DFT results

Formula  Space group  Case  Functional  Remark  Result
KZnBe3F9  P-6c2  (11-20) surface, ending in half a plane of Be2F4 over F  r²SCAN  -  surface energy σ 0.73 J/m^2
trigonal Fr3Sn2Br9  P-3m1, #164  -  r2SCAN+rVV10  -  total solar absorptance of an opaque surface 82 %; visible transmittance T_vis at a film thickness of 10 nm 93 %; bandwidth of hyperbolic dispersion 0.28 eV; interband ε2 averaged over 800–2500 nm 5.1
monoclinic MgPt3Si2  C2/m, #12  -  r²SCAN  -  V/N 16.0 Å^3/atom
W2MoAl  P42/mmc  In substituting for Al, 1 in 8  r2SCAN+SOC  -  density of states within about 0.4 eV of the Fermi energy 0.400 states/eV per atom
monoclinic Mg6Ga3Si2Ge  C2, #5  -0.8% biaxial strain in the (001) plane  GGA-PBEsol  without LO-TO splitting  maximum zone-center phonon frequency (no LO-TO splitting) 338 cm⁻¹
Pd7GaP2  I4/mmm  -  r²SCAN  -  bandwidth of hyperbolic dispersion 0.00 eV; interband ε2 averaged over 800–2500 nm 31
orthorhombic CsHgSbTe3  Cmc2_1, #36  -  r2SCAN+rVV10 shifted to the HSE06 gap  -  calculated absorption onset relative to the band gap 0.32 eV; α_direct at λ = 589 nm 16 per μm; ideal solar cell efficiency for a 0.5 μm thick absorber with direct absorption only 18.6 %
hexagonal CmCl3  P6_3/m, #176  -  r²SCAN  -  effective mass of electrons in the (001) plane 46 m₀
monoclinic RhSbO4  P2_1/c, #14  -  r²SCAN  -  elastic constant C44 144 GPa; elastic constant C55 116 GPa; elastic constant C66 188 GPa; elastic constant C15 54.7 GPa; elastic constant C25 -35.0 GPa; elastic constant C35 64.8 GPa
triclinic Na4Ni5O10  P-1, #2  -  Boltzmann equation in r2SCAN+U  without scattering by spins  κL,max/κL,min at 300 K from the r²SCAN+U phonon BTE 2.30; lattice thermal conductivity along the least conductive direction at 300 K (BTE, r2SCAN+U) 4.67 W/m·K; average lattice thermal conductivity at 300 K from the Boltzmann transport equation with r2SCAN+U 8.37 W/m·K
hexagonal SbPoCl  P6_3mc, #186  at 300 K  r2SCAN+rVV10  -  median group velocity of heat-carrying phonons along the direction of lowest thermal conductivity 0.89 km s⁻¹; median lifetime of heat-carrying phonons along the direction of lowest thermal conductivity 11 ps
Fm-3m ZrN(100) on Pm-3m LaAlO3(100), fit 2  -  -  r2SCAN+rVV10  this method failed a lab check: work of separation  W_sep 1.55 J/m^2